First-principles data

monoclinic perovskite ScBiO3 / r²SCAN / Bi-projected ⟨ω_ph⟩: 103 cm⁻¹ / Sc-projected ⟨ω_ph⟩: 279 cm⁻¹ / O-projected ⟨ω_ph⟩: 384 cm⁻¹
FeI2 in C2/m / r2SCAN+U+rVV10 / Fe-projected ⟨ω_ph⟩: 131 cm⁻¹ / I-projected ⟨ω_ph⟩: 85 cm⁻¹
monoclinic AsP5 in Cm, monoclinic / r2SCAN+rVV10 / As-projected ⟨ω_ph⟩: 168 cm⁻¹ / P-projected ⟨ω_ph⟩: 287 cm⁻¹
Mg2Ti3O8 in C2/m / r²SCAN / Mg-projected ⟨ω_ph⟩: 262 cm⁻¹ / Ti-projected ⟨ω_ph⟩: 303 cm⁻¹ / O-projected ⟨ω_ph⟩: 452 cm⁻¹
tetragonal Fe4ZrP2 in P42/mnm, tetragonal / r²SCAN / Zr-projected ⟨ω_ph⟩: 146 cm⁻¹ / Fe-projected ⟨ω_ph⟩: 206 cm⁻¹ / P-projected ⟨ω_ph⟩: 312 cm⁻¹
monoclinic KSb2 in C2/m, monoclinic / r2SCAN+rVV10 / K-projected ⟨ω_ph⟩: 98 cm⁻¹ / Sb-projected ⟨ω_ph⟩: 98 cm⁻¹
CuBSe2 in Pna21 / r²SCAN / Cu-projected ⟨ω_ph⟩: 138 cm⁻¹ / B-projected ⟨ω_ph⟩: 524 cm⁻¹ / Se-projected ⟨ω_ph⟩: 189 cm⁻¹
YCuF5 in C2/c / r²SCAN / Y-projected ⟨ω_ph⟩: 202 cm⁻¹ / Cu-projected ⟨ω_ph⟩: 217 cm⁻¹ / F-projected ⟨ω_ph⟩: 275 cm⁻¹
Ba8Te4Se3S in R-3m / r2SCAN+rVV10 / Ba-projected ⟨ω_ph⟩: 84 cm⁻¹ / Te-projected ⟨ω_ph⟩: 86 cm⁻¹ / Se-projected ⟨ω_ph⟩: 106 cm⁻¹ / S-projected ⟨ω_ph⟩: 154 cm⁻¹
cubic Ba4As2Se in Fd-3m, cubic / r2SCAN+rVV10 / Ba-projected ⟨ω_ph⟩: 81 cm⁻¹ / As-projected ⟨ω_ph⟩: 116 cm⁻¹ / Se-projected ⟨ω_ph⟩: 95 cm⁻¹
monoclinic CoZn2TeO6 in C2/c, monoclinic / r2SCAN+U / Zn-projected ⟨ω_ph⟩: 189 cm⁻¹ / Co-projected ⟨ω_ph⟩: 209 cm⁻¹ / Te-projected ⟨ω_ph⟩: 257 cm⁻¹ / O-projected ⟨ω_ph⟩: 465 cm⁻¹
tetragonal Ga2ZnSe4 in P-42m, tetragonal / r²SCAN / Zn-projected ⟨ω_ph⟩: 146 cm⁻¹ / Ga-projected ⟨ω_ph⟩: 175 cm⁻¹ / Se-projected ⟨ω_ph⟩: 154 cm⁻¹
monoclinic In3ScY2Se6 in C2/m, monoclinic / r2SCAN+rVV10 / Y-projected ⟨ω_ph⟩: 142 cm⁻¹ / Sc-projected ⟨ω_ph⟩: 188 cm⁻¹ / In-projected ⟨ω_ph⟩: 51 cm⁻¹ / Se-projected ⟨ω_ph⟩: 125 cm⁻¹
monoclinic Cu2BiF6 in C2/m, monoclinic / r²SCAN / Bi-projected ⟨ω_ph⟩: 94 cm⁻¹ / Cu-projected ⟨ω_ph⟩: 158 cm⁻¹ / F-projected ⟨ω_ph⟩: 233 cm⁻¹
AlYO3 perovskite / r²SCAN / Y-projected ⟨ω_ph⟩: 190 cm⁻¹ / Al-projected ⟨ω_ph⟩: 430 cm⁻¹ / O-projected ⟨ω_ph⟩: 470 cm⁻¹
tetragonal Sc2Ba3O5Se in P4/mmm, tetragonal / r²SCAN / Ba-projected ⟨ω_ph⟩: 100 cm⁻¹ / Sc-projected ⟨ω_ph⟩: 297 cm⁻¹ / O-projected ⟨ω_ph⟩: 353 cm⁻¹ / Se-projected ⟨ω_ph⟩: 104 cm⁻¹
rhombohedral MgPbO3 in R3c, rhombohedral / r²SCAN / Pb-projected ⟨ω_ph⟩: 134 cm⁻¹ / Mg-projected ⟨ω_ph⟩: 322 cm⁻¹ / O-projected ⟨ω_ph⟩: 413 cm⁻¹
tetragonal Bi2Ni2HfMg in I-42d, tetragonal / r²SCAN / Mg-projected ⟨ω_ph⟩: 213 cm⁻¹ / Hf-projected ⟨ω_ph⟩: 120 cm⁻¹ / Ni-projected ⟨ω_ph⟩: 183 cm⁻¹ / Bi-projected ⟨ω_ph⟩: 104 cm⁻¹
RbCd(NO2)3 in R3 / r²SCAN / Rb-projected ⟨ω_ph⟩: 67 cm⁻¹ / Cd-projected ⟨ω_ph⟩: 114 cm⁻¹ / N-projected ⟨ω_ph⟩: 713 cm⁻¹ / O-projected ⟨ω_ph⟩: 426 cm⁻¹
triclinic Ru2MgO8 in P1, triclinic / r2SCAN+rVV10 / phonon band center: 376 cm⁻¹ / Θ_D from the first moment of the phonon DOS: 721 K / largest phonon band gap: 318 cm⁻¹ / E_ZPE: 69.9 meV/atom / heat capacity per unit mass at constant volume and 298 K: 0.575 J/(g K)
tetragonal Sc5Sb4S in I4/mmm, tetragonal / r²SCAN / Sc-projected ⟨ω_ph⟩: 176 cm⁻¹ / Sb-projected ⟨ω_ph⟩: 125 cm⁻¹ / S-projected ⟨ω_ph⟩: 190 cm⁻¹
CrPSeS3 in C2/m / r2SCAN+rVV10 / Cr-projected ⟨ω_ph⟩: 232 cm⁻¹ / P-projected ⟨ω_ph⟩: 391 cm⁻¹ / Se-projected ⟨ω_ph⟩: 156 cm⁻¹ / S-projected ⟨ω_ph⟩: 259 cm⁻¹
orthorhombic PbCaSr in Pnma, orthorhombic / r²SCAN / Sr-projected ⟨ω_ph⟩: 86 cm⁻¹ / Ca-projected ⟨ω_ph⟩: 155 cm⁻¹ / Pb-projected ⟨ω_ph⟩: 65 cm⁻¹
hexagonal SnCuLa3Se7 in P63, hexagonal / r2SCAN+rVV10 / La-projected ⟨ω_ph⟩: 103 cm⁻¹ / Cu-projected ⟨ω_ph⟩: 131 cm⁻¹ / Sn-projected ⟨ω_ph⟩: 148 cm⁻¹ / Se-projected ⟨ω_ph⟩: 139 cm⁻¹
rhombohedral ZrHf3S8 in R-3m, rhombohedral / r2SCAN+rVV10 / Hf-projected ⟨ω_ph⟩: 110 cm⁻¹ / Zr-projected ⟨ω_ph⟩: 157 cm⁻¹ / S-projected ⟨ω_ph⟩: 261 cm⁻¹
hexagonal Rb2S2 in P-62m, hexagonal / r2SCAN+rVV10 / Rb-projected ⟨ω_ph⟩: 77 cm⁻¹ / S-projected ⟨ω_ph⟩: 185 cm⁻¹
tetragonal HgTl4Br6 in P4/mnc, tetragonal / r2SCAN+rVV10 / Tl-projected ⟨ω_ph⟩: 42 cm⁻¹ / Hg-projected ⟨ω_ph⟩: 61 cm⁻¹ / Br-projected ⟨ω_ph⟩: 86 cm⁻¹
monoclinic BeTl2Br4 in P21/m, monoclinic / r2SCAN+rVV10 / Tl-projected ⟨ω_ph⟩: 39 cm⁻¹ / Be-projected ⟨ω_ph⟩: 456 cm⁻¹ / Br-projected ⟨ω_ph⟩: 96 cm⁻¹
orthorhombic ZnCd2MgO4 in Imma, orthorhombic / r²SCAN / Mg-projected ⟨ω_ph⟩: 295 cm⁻¹ / Cd-projected ⟨ω_ph⟩: 139 cm⁻¹ / Zn-projected ⟨ω_ph⟩: 159 cm⁻¹ / O-projected ⟨ω_ph⟩: 359 cm⁻¹
B2 HfCo in Pm-3m / r²SCAN / Hf-projected ⟨ω_ph⟩: 125 cm⁻¹ / Co-projected ⟨ω_ph⟩: 176 cm⁻¹
kesterite SnZnCu2Se4 in I-4, tetragonal / r²SCAN / phonon band center: 142 cm⁻¹ / Θ_D from the first moment of the phonon DOS: 272 K / largest phonon band gap: 14 cm⁻¹ / E_ZPE: 26.3 meV/atom / heat capacity per unit mass at constant volume and 298 K: 0.304 J/(g K)
Fe2P-type Mn2P in P-62m, hexagonal / r²SCAN / Mn-projected ⟨ω_ph⟩: 207 cm⁻¹ / P-projected ⟨ω_ph⟩: 304 cm⁻¹